Computed values

| compound | space group | theory | remark | result |
|---|---|---|---|---|
| K2LiLaBr6 | P21/c | r²SCAN+rVV10 | - | K 3p electron count per atom (filled states) 6.0; occupied K 3p band center relative to the valence band maximum -11.55 eV; La 5d electron count per atom (filled states) 1.7; La 4f electron count per atom (filled states) 0.2; occupied La 4f band center relative to the valence band maximum -0.46 eV; Br 4p electron count per atom (filled states) 5.6 |
| amorphous 32.5La2O3·30.1Nb2O5·37.4BaO | - | r²SCAN with HSE06's shift | a learned potential made the glass | calculated E_Tauc 4.858 eV; refractive index at a wavelength of 633 nm 1.980 |